{"formula": "(10-10) GaMnSm3S7 surface", "sg": "P6_3", "case": "top layer half a plane of Mn, then 2 S", "xc": "r2SCAN", "outward relaxation of surface Mn atoms relative to the slab center [Å]": -0.37}
{"formula": "(-111) C2H12F6N2O6P2U2 surface", "sg": "P-1", "case": "top layer H, then HF", "xc": "r2SCAN+rVV10", "outward relaxation of surface H atoms relative to the slab center [Å]": 0.01}
{"formula": "(0001) PdZnF6 surface", "sg": "R-3", "case": "top layer half a plane of Zn, then 3 F", "xc": "r2SCAN", "outward relaxation of surface Zn atoms relative to the slab center [Å]": -1.95}
{"formula": "(10-11) CuLi2As surface", "sg": "P6_3/mmc", "case": "top layer Li, then LiCu", "xc": "r2SCAN", "outward relaxation of surface Li atoms relative to the slab center [Å]": -0.15}
{"formula": "Li2EuGeS4", "sg": "I-42m", "case": "(110) surface, ending in half a plane of Li over S", "xc": "r2SCAN", "outward relaxation of surface Li atoms relative to the slab center [Å]": -0.60}
{"formula": "BiScO4", "sg": "Cmmm", "case": "(311) surface, ending in O over O and BiSc", "xc": "r2SCAN", "outward relaxation of surface O atoms relative to the slab center [Å]": 0.21}
{"formula": "CuTi2O2(PO4)2", "sg": "P21/c", "case": "(10-2) surface, ending in O over O and Ti", "xc": "r2SCAN", "outward relaxation of surface O atoms relative to the slab center [Å]": -0.12}
{"formula": "aluminium thiophosphate (AlPS4)", "sg": "P-42c", "case": "(001) facet, top layer 2 S, then AlP", "xc": "r2SCAN+rVV10", "outward relaxation of surface S atoms relative to the slab center [Å]": 0.04}
{"formula": "Ba5Bi3O", "sg": "I4/mcm", "case": "(100) surface, ending in 2 Ba over Bi", "xc": "r2SCAN+rVV10", "outward relaxation of surface Ba atoms relative to the slab center [Å]": -0.06}
{"formula": "(111) C15 Cu2Mg surface", "case": "top layer half a plane of Cu, then Mg", "xc": "r2SCAN", "outward relaxation of surface Cu atoms relative to the slab center [Å]": -0.12}
{"formula": "(0001) ErTlS2 surface", "sg": "R-3m", "case": "top layer half a plane of Tl, then S", "xc": "r2SCAN+rVV10", "outward relaxation of surface Tl atoms relative to the slab center [Å]": -0.38}
{"formula": "(0001) Cr3ScMg2S8 surface", "sg": "R-3m", "case": "top layer half a plane of Sc, then Mg", "xc": "r2SCAN", "outward relaxation of surface Sc atoms relative to the slab center [Å]": -0.41}
{"formula": "Ni8Pd", "sg": "I4/mmm", "case": "(100) surface, ending in 3 Ni over Ni2Pd", "xc": "r2SCAN", "outward relaxation of surface Ni atoms relative to the slab center [Å]": -0.13}
{"formula": "rubidium cadmium tribromide (RbCdBr3)", "sg": "Pnma", "case": "(001) facet, top layer Br, then Rb", "xc": "r2SCAN+rVV10", "outward relaxation of surface Br atoms relative to the slab center [Å]": 0.00}
{"formula": "(20-1) TiZr2Se6 surface", "sg": "C2/m", "case": "top layer 3 Se, then Zr2Ti", "xc": "r2SCAN+rVV10", "outward relaxation of surface Se atoms relative to the slab center [Å]": 0.01}
{"formula": "(010) PtOF2 surface", "sg": "Pca2_1", "case": "top layer F, then F and Pt", "xc": "r2SCAN+rVV10", "outward relaxation of surface F atoms relative to the slab center [Å]": 0.00}
{"formula": "suredaite (SnPbS3)", "case": "(100) facet, top layer Pb, then S (out of SnS), S, Sn (out of SnS), S, Pb and S", "xc": "r2SCAN+rVV10", "outward relaxation of surface Pb atoms relative to the slab center [Å]": -0.14}